HfP (Fm-3m) | r2SCAN with the coupling to phonons | γ (r2SCAN): 3.47 mJ/(mol K²)
Pt2SnBi (P-6m2) | r2SCAN with the coupling to phonons | γ (r2SCAN): 4.98 mJ/(mol K²)